Co3Fe2Ni [Pmm2, #25] by r²SCAN (remark: another spin order may be lower) -> total magnetic moment 11.50 μB per formula unit
Li3Rh2Ge [P-3m1] by r²SCAN -> total spin moment 0.00 μB per formula unit
Cs3Sn2Br9 [P63mc, #186] by r2SCAN+rVV10 -> net magnetic moment 0.00 μB/formula unit
La10Sn3Te3 [P-62m] by r²SCAN -> magnetic moment 3.22 μB/formula unit
NaRh6Si4 [P-6m2, #187] by r²SCAN -> net moment 0.00 μB/formula unit
YAgTa2Te6 [Cm] by r2SCAN+rVV10 -> net magnetic moment 0.00 μB per formula unit
FeSi-type MnSi by PBEsol -> total spin moment per formula unit 0.97 μB
MnPt5As [P4/mmm, #123] by r²SCAN -> magnetic moment per formula unit 4.73 μB